Calculated properties

We ran r2SCAN meta-GGA on AsNbRu (space group F$\bar{4}$3m) and found that its energy above hull is 0.0 meV/atom, its cohesive energy is 5.80 eV/atom and its density is 8.54 g/cm³. When Ag2HgIrF8 (space group P2/m) is calculated with r2SCAN meta-GGA, the electron density of states mass is 20 m_e, the effective density of conduction states at 300 K is 2.2e+21 per cm³, the distance to the next conduction band of its spin is 0.70 eV, the hole mass is 7.3 m_e, the hole density of states mass is 5.5 m_e and the effective density of valence states at 300 K is 3.2e+20 per cm³. When Cd$_{2}$S$_{3}$SeSi (space group P1) is calculated with DD-r²SCANH, the theoretical smallest direct gap is 3.523 eV. When Ba$_{4}$Zn (space group I4/mmm) is calculated with r2SCAN meta-GGA, the resistivity times mean free path along worst axis is 68.0 ×10⁻¹⁶ Ω m². We ran r2SCAN meta-GGA on C$_{2}$Na$_{2}$Pd (space group P$\bar{3}$m1) and found that its distance to the next valence band is 0.00 eV. We ran HSE06 hybrid DFT on PbS$_{2}$ (space group I4/mcm) and found that its theoretical band gap is 0.5 eV. We ran r²SCAN+rVV10 with HSE06 band edges on Fm-3m SrS(100) on Pn-3m Cu2O(111) and found that its valence offset (film less substrate) is -1.07 eV and its conduction offset (film less substrate) is 0.398 eV. We ran rMS-RPBEl on 1T-PtTe$_{2}$ and found that its density of states within about 0.4 eV of the Fermi level is 0.389 states/eV per atom. When C$_{11}$H$_{14}$BrNO$_{3}$S (space group P$\bar{1}$) is calculated with r²SCAN+rVV10, the bulk modulus is 11 GPa. When BaO(100) (Fm$\bar{3}$m) with a BaTiO$_{3}$(11$\bar{2}$0) (R3m) overlayer is calculated with r²SCAN+rVV10 with HSE06 band edges, the valence offset (film less substrate) is -1.66 eV and the conduction offset (film less substrate) is -1.22 eV. When Ag$_{2}$F$_{6}$P (space group C2/c) is calculated with r2SCAN meta-GGA, the interband ε2 (3 eV) is 0.19 and the interband ε2 (5 eV) is 2.0. We ran r²SCAN shifted to the HSE06 gap on CuLi$_{2}$O$_{12}$P$_{4}$ (space group P$\bar{1}$) and found that its onset of direct absorption at 1 per μm is 4.75 eV, its theoretical onset above band gap is 0.40 eV, its onset of direct absorption at 10 per μm is 5.16 eV, its direct absorption at 589 nm is 0.00 per μm and its efficiency of an ideal solar cell 0.5 μm thick by direct absorption is 0.0 %. When Pb3O(BO3)F (space group Pbcm) is calculated with r²SCAN+rVV10, the bulk over shear modulus is 2.79, the longitudinal sound speed is 2.83 km/s, the transverse sound speed is 1.40 km/s, the mean sound speed is 1.57 km/s, the Debye temperature is 184 K and the minimum lattice thermal conductivity is 0.49 W/(m K). When Cs$_{3}$O$_{8}$P$_{2}$Pm (space group P$\bar{3}$m1) is calculated with r2SCAN meta-GGA, the nearest neighbours (P–O) is 1.52 Å, the nearest neighbours (Pm–O) is 2.34 Å and the nearest neighbours (Cs–O) is 2.92 Å. We ran r²SCAN+rVV10 on C$_{12}$H$_{14}$CdCl$_{4}$N$_{2}$ (space group P2$_{1}$/c) and found that its electrons per atom (filled shells, C 2p) is 2.8, its band centre from the valence band top (filled shells, C 2p) is -4.50 eV, its electrons per atom (filled shells, Cl 3p) is 5.7 and its band centre from the valence band top (filled shells, Cl 3p) is -1.33 eV. When N$_{2}$Sc$_{3}$ (space group P$\bar{3}$m1) (+0.5% biaxial strain in the (0001) plane) is calculated with HSE06 hybrid DFT (remark: without LO-TO splitting), the highest zone-center phonon is 546 cm⁻¹.